| Crystal | Symmetry | Functional | Formation enthalpy [eV atom⁻¹] |
|---|---|---|---|
| F3 K2 Mo1 Na1 O3 | P4_2nm | DFT-r2SCAN | -2.60 |